DFT results

r2SCAN meta-GGA run on c-BN, complex of a S dopant on a N site and a C dopant on a N site finished: energy of the lowest-lying structure found with net charge 0 and pair distance 3.61 Å, referenced to the closest pair = 0.28 eV